Calculated properties

N1 Nb1 S1 [Pmmn] was studied in r2SCAN, where its magnetic moment equals 0.00 μB per formula unit.